Calculated properties

- cubic SrLaPdIn [F-43m, cubic]: PBEsol lowest optical phonon at the zone centre (negative if imaginary) 28.53 cm⁻¹
- tetragonal Ir2InGa [P4/mmm, tetragonal]: MACE-MPA-0 (machine-learned potential) lowest optical phonon at the zone centre (negative if imaginary) 57.25 cm⁻¹
- rhombohedral ThNF [R-3m, rhombohedral]: optPBE-vdW lowest optical phonon at the zone centre (negative if imaginary) 96.18 cm⁻¹
- orthorhombic Li2CdGeSe2Te2 [Fmm2, orthorhombic]: HSE06 lowest optical phonon at the zone centre (negative if imaginary) 45.23 cm⁻¹
- rhombohedral NaFeO3 [R-3, rhombohedral]: MACE-MPA-0+D3(BJ) (machine-learned potential) lowest optical phonon at the zone centre (negative if imaginary) 157.3 cm⁻¹
- MgPb2SnS4 [C2/m]: r2SCAN lowest optical phonon at the zone centre (negative if imaginary) 48.96 cm⁻¹
- rhombohedral YZr3Al8 [R3m, rhombohedral]: PBEsol lowest optical phonon at the zone centre (negative if imaginary) 125.5 cm⁻¹
- monoclinic In2GaAlP4 [Pm, monoclinic], uniaxial [010] strain of -3%: HSE06 lowest optical phonon at the zone centre (negative if imaginary) 56.13 cm⁻¹
- trigonal Al6N2P3As [P3m1, trigonal]: HSE06 lowest optical phonon at the zone centre (negative if imaginary) 53.80 cm⁻¹
- 1T-VSe2, (0001) biaxial strain, ε = -0.8%: rVV10 lowest optical phonon at the zone centre (negative if imaginary) 136.4 cm⁻¹
- ZrGa2-type TiAl2, (100) biaxial strain, ε = -3%: r2SCAN lowest optical phonon at the zone centre (negative if imaginary) 222.0 cm⁻¹
- cubic Li2O [Fm-3m, cubic], (110) biaxial strain, ε = -3%: PBEsol lowest optical phonon at the zone centre (negative if imaginary) 451.6 cm⁻¹, mean lattice thermal conductivity at 300 K 28.12 W/(m K), mean lattice thermal conductivity at 300 K with a single isotope of each element 29.28 W/(m K)